First-principles data

Within r²SCAN, TiTaGeC (#187) (remark: metallic, and in good metals electrons carry most of the heat) is found to have a B/G ratio of 2.55, a longitudinal acoustic velocity of 5.53 km s⁻¹, a sound velocity vT (shear mode) of 2.81 km s⁻¹, a Debye-averaged speed of sound of 3.15 km s⁻¹, a Debye temperature of 392 K and a theoretical minimum κL of 1.1 W/m-K.

Within HSE06, the Ge 3d5/2 core level of pyrite-type GeN2 (Pa-3) is found to have a core-electron binding energy (CEBE) measured from the VB top of 29.72 eV.

Ca3N2 (#12) was studied in r²SCAN, where its bulk modulus K equals 75 GPa.

Hf4CrAlN2 (P-6m2) was studied in r²SCAN (remark: doubtful), where its ΔEf equals -0.90 eV per atom.

Within r²SCAN, Hf2RhPd (#12) is found to have an unscreened Drude plasma energy of 3.90 eV, a minimum unscreened ħω_p over polarizations of 3.49 eV, a lowest plasmon energy ħω_pl of 12.94 eV, a solar-weighted absorptance of an optically thick sample of 43 %, a luminous transmittance T_lum for a 10 nm thin film of 25 % and a spectral width of the hyperbolic regime of 0.00 eV.

Within SG4, RuOsTe4 (#10) is found to have a hole effective mass (harmonic mean over directions) of 0.385 m0.

Within r²SCAN, V4Co5As5 (I-4) is found to have an energy offset between the first and second valence bands of 0.00 eV.

The Sn_Hf defect in HfTe3 (#11) (Sn doping level: 8.33%) was studied in rev-vdW-DF2, where its mean density of states in a window of roughly ±0.4 eV centred on EF equals 0.393 states/eV per atom.

Within r2SCAN+U, AgNiF6 (P21/c) is found to have a √⟨u_a²⟩ of F at 298 K of 0.110 Å, an rms displacement of F along the b axis at 298 K of 0.112 Å and a 298 K rms displacement ⟨u_c²⟩^(1/2) of fluorine atoms of 0.112 Å.

Within HSE06, Ru on Al's site in α-Al2O3 (R-3c) (remark: further charges may be stable) is found to have a charge-state transition level (+/2+) referenced to the VBM of 1.35 eV, a charge-state transition level (+/2+) under the CBM of 6.75 eV, a charge-state transition level (0/+) referenced to the VBM of 2.66 eV, a charge-state transition level (0/+) under the CBM of 5.43 eV, a charge-state transition level (-/0) referenced to the VBM of 4.38 eV and a charge-state transition level (-/0) under the CBM of 3.72 eV.

Holes in Ba2La2O5 (#62) was studied in r2SCAN+SOC, where its Seebeck coefficient (1e+18 cm⁻³ doping, 600 K) equals 754 μV K⁻¹, its Seebeck coefficient (1e+19 cm⁻³ doping, 600 K) equals 556 μV K⁻¹, its Seebeck coefficient (1e+20 cm⁻³ doping, 600 K) equals 359 μV K⁻¹ and its Seebeck coefficient (1e+21 cm⁻³ doping, 600 K) equals 164 μV K⁻¹.

Within r2SCAN+rVV10 with HSE06 band edges, Li2CeN2 (0001) grown on rhombohedral InSe (0001) is found to have a valence band offset Ev(Li2CeN2) − Ev(InSe) of 0.898 eV and a conduction band offset Ec(Li2CeN2) − Ec(InSe) of 2.45 eV.

Cs2NbI4Br2 (#139) was studied in r2SCAN+rVV10, where its Nb-site μ_spin magnitude (incl. SOC) equals 0.66 μB.

TbMg (100) on an Y3GaO6 (110) substrate was studied in r2SCAN+rVV10, where its minimum interfacial distance equals 2.05 Å and its interface dipole equals 0.78 eV.

Within HSE06+BSE, C10HgMn2O10 (#2) is found to have a binding energy of the lowest zero-momentum exciton of 1.134 eV, a lowest dipole-allowed exciton energy of 3.025 eV and a refractive index n at 589 nm with electron-hole interaction of 2.237.

HfZrSn2S8 (#119) was studied in MACE-MPA-0 (machine-learned potential), where its ΔEf equals -0.76 eV per atom.

Within PET-OMat-S (machine-learned potential), Zr4Pt4Si3Ge (#6) is found to have a polycrystalline shear wave velocity of 2.868 km s⁻¹ and a Debye temperature derived from elastic moduli of 372.1 K.

Within r²SCAN, BaYAuTe3 (P21/m) is found to have a V/N of 33.5 Å³/atom.

Within HSE06, the Vac_F defect in SrYF5 (#15) (Wyckoff position 8f (0.24, 0.46, 0.6)) (remark: further charges may be stable) is found to have a charge-state transition level (0/+) referenced to the VBM of 7.61 eV, a charge-state transition level (0/+) under the CBM of 1.87 eV, a charge-state transition level (-/0) referenced to the VBM of 8.33 eV and a charge-state transition level (-/0) under the CBM of 1.16 eV.

Sr2ZrPt4Ga3 (#115) was studied in r²SCAN, where its interband imaginary permittivity ε″ at 0.5 eV equals 49, its interband imaginary permittivity ε″ at 0.75 eV equals 48, its interband imaginary permittivity ε″ at 1 eV equals 32, its interband imaginary permittivity ε″ at 1.25 eV equals 26, its interband imaginary permittivity ε″ at 1.5 eV equals 31 and its interband imaginary permittivity ε″ at 2 eV equals 12.

Mg2CdS3 (#43) was studied in self-consistent phonons (a learned potential corrected by r2SCAN+rVV10, on DFT's structure as the potential relaxed it when warm), where its dynamical stabilization temperature (SCPH, r2SCAN-corrected potential) equals 0.0 K, its anharmonicity measure σ^A at 300 K without zero-point motion (SCPH, r2SCAN-corrected potential) equals 0.23, its SCPH static frequency of the lowest cell-doubling phonon at 300 K with an r2SCAN-corrected MLIP equals 24 cm^-1, its static SCPH frequency of the lowest zone-center optical mode at 300 K using an r2SCAN-corrected MLIP equals 41 cm^-1, its lowest optical ω_static(Γ), if polar (SCPH, 300 K, r2SCAN-corrected MLP) equals 41 cm^-1 and its lowest static phonon frequency in the supercell at 300 K (SCPH, r2SCAN-corrected potential) equals 24 cm^-1.

Within HSE06+D3, ordered MgTe0.5Se0.5 (#160) is found to have a calculated direct band gap of 2.75 eV, a calculated electronic band gap Eg with SOC included of 2.45 eV, a crystal density of 3.73 g/cm^3 and a ΔE vs. competing phases of 104 meV atom⁻¹.

Within r2SCAN with HSE06 band edges, the Tb_Sr defect in SrSnTeO6 (#149) (remark: further charges may be stable) is found to have a non-4f unpaired-electron count for net charge +1 of 0.00 and a non-4f unpaired-electron count for net charge 0 of 1.

The In_Si defect in amorphous SiN (atomic ratio Si:N = 42.9:57.1) (mean across sites) was studied in HSE06 (remark: this method failed its lab check in oxides; a learned potential made the glass; the carrier often lies away from the defect), where its charge-state transition level (3-/-) referenced to the VBM equals 3.42 eV and its charge-state transition level (3-/-) under the CBM equals 0.79 eV.

The neutral H_i defect in cubic perovskite CsFeF3 (35-atom supercell, referenced to the pure elements) was studied in r²SCAN (remark: doubtful: the cells may differ in a second way, such as a distortion that only some of them made, so their differences needn't come from the stated change), where its formation energy equals 1.61 eV.

Cu (110) on an InAs (110) substrate was studied in r2SCAN+rVV10 (remark: this method failed a lab check: work of separation), where its work of separation equals 1.93 J/m2.

Within BEEF-vdW, Pt3Ag2 (#166) is found to have a mean density of states in a window of roughly ±0.4 eV centred on EF of 0.815 states/eV per atom.

Al5Sb3Te3 (#25) was studied in r2SCAN+rVV10, where its mean on-site interatomic force constant (IFC) for Al equals 135 N/m, its mean on-site interatomic force constant (IFC) for Sb equals 152 N/m and its mean on-site interatomic force constant (IFC) for Te equals 104 N/m.

PrCoGe3 (#107) was studied in r²SCAN, where its principal component of the electric field gradient at the cobalt site equals -2.68 ×10²¹ V/m², its EFG asymmetry parameter η at the Co site equals 0.00, its absolute value of eQV_zz/h at the cobalt nucleus equals 27.2 MHz and its max. NQR freq. (Co) equals 5.82 MHz.

Ba2SrS3 (#164) (at 600 kelvin) was studied in r2SCAN+rVV10, where its size of cubic forces relative to harmonic forces in per cent for classical thermal motion equals 26, its four-phonon scattering as a percentage of all scattering of heat-carrying phonons equals 11 and its coherences' conductivity κC as a percentage of total lattice thermal conductivity equals 6.

Within LDA, Li2SnO3 (#65) (uniaxial strain ∥ [100]: +2.4%) is found to have a wavenumber of the lowest-lying optical phonon at the Brillouin zone centre (negative if imaginary) of 200.2 cm^-1.

Bi2Sn2S5 (#164) was studied in r2SCAN+rVV10, where its me* equals 0.28 m0.